compound  space group  theory  result
Sc4In5  #139  r²SCAN  shear modulus of elasticity 33.6 GPa; elastic modulus 86.3 GPa; Poisson's ratio ν 0.29; crystallographic density Dx 6.05 g/cc; bulk modulus −V(∂P/∂V) 66.8 GPa; universal anisotropy factor AU 1.1
Mn2FePt8  #12  r²SCAN  Fermi-level density of states g(EF) in the presence of SOC 0.76 per eV per atom; cohesive energy with SOC 5.12 eV per atom